* PbTiO3(210) (P4mm) on top of Mg2NF(001) (I41/amd): r2SCAN+rVV10 work of separation W_sep 1.73 J/m^2, closest atomic contact across the interface 1.94 Å, interface dipole barrier 0.257 eV
* P-3m1 Ag2F(10-10) on P213 ZrOS(100): r2SCAN+rVV10 (remark: this method failed a lab check: work of separation) work of separation W_sep 2.32 J/m^2
* Ag(100) (Fm-3m) on top of SrTiO3(100) (Pm-3m): r2SCAN+rVV10 (remark: this method failed a lab check: work of separation) work of separation W_sep 1.06 J/m^2
* Ru(10-10) (P63/mmc) on top of BeO(10-10) (P63mc): r2SCAN+rVV10 (remark: this method failed a lab check: work of separation) work of separation W_sep 2.02 J/m^2